compound; symmetry; method; result
FeCo3Cd4; P4/mmm; DFT-PBEsol; "cell volume 118.2 Å³; number of atoms in the cell 8; volume per atom 14.77 Å³"
monoclinic HfZr₂N; C2, no. 5; DFT (LDA); cell volume (Z = 4) 273.2 Å³
monoclinic Y₅UN₆; C2/m, no. 12; DFT (r2SCAN); cell volume (Z = 2) 349.0 Å³
orthorhombic SnHg₂ZnTe₄; Pmm2, no. 25; DFT-PBEsol; "cell volume 278.5 Å³; number of atoms in the cell 8"
alpha-germanium; -; GFN1-xTB (tight binding); "cell volume (8 atoms) 195.1 Å³; volume per atom 24.39 Å³"
monoclinic Ga₂Sn₃Br₈; C2/m, no. 12; r2SCAN+rVV10; cell volume (26 atoms) 882.4 Å³
rhombohedral CaSnO₃ (calcium stannate); R-3, no. 148; PBEsol+D3; "cell volume (hexagonal axes) 395.6 Å³; number of formula units Z 6; volume per atom 13.19 Å³"
CaSiF6; R-3; DFT (r2SCAN); cell volume (hexagonal axes, Z = 3) 324.2 Å³